Computed values

monoclinic IrSr2K3O6 in C2/m was studied in r2SCAN, where its magnetic moment equals 0.00 μB per formula unit.

Within PBEsol, CaRhFeGe2 in I-4m2 (remark: other calculations of this phase find no net moment) is found to have a magnetic moment of 0.56 μB per formula unit.